{"compound": "Ag3RuSc2", "space_group": "P4/mmm", "method": "phonons alone in r²SCAN, at 300 K", "electronic mean free path ℓ at T = 300 K calculated with r²SCAN [nm]": 14.4}
{"compound": "SnRbAs", "space_group": "P6_3mc", "system": "gap: own, wavelength: 589, thickness: 500", "method": "r2SCAN meta-GGA", "calculated offset of the absorption edge above E_g [eV]": 0.27, "calculated Kane energy at the minimum direct band gap [eV]": 1.59, "spread in the absorption edge across light polarizations [eV]": 0.80, "abs. coeff. (589 nm) [per μm]": 16.81, "maximum theoretical power conversion efficiency (PCE) of a solar absorber layer 500 nm thick [%]": 13.8, "n at 589 nm": 3.88}